Calculations on PdNbTi₂ in Fm3̄m, #225 with HSE06 yield a unit cell volume (16 atoms) of 254.1 Å³.